{"compound": "BaMg5Pt2", "space_group": "Immm", "method": "PBEsol", "mean atomic volume [Å3/atom]": 23}